crystal	symmetry	theory	remark	total spin moment per formula unit [μB]
Ag$_2$SnMn$_3$O$_8$	Cmc2$_1$, No. 36	PBE+U	another spin order may be lower	11.00
KY$_4$Ge$_5$	Cmcm, No. 63	DFT (PBEsol)	-	0.00
Ca3Fe2Re2O12	P1	DFT (r2SCAN)	-	8.00
K2SrZnBi2	#166	hybrid DFT (HSE06)	-	0.00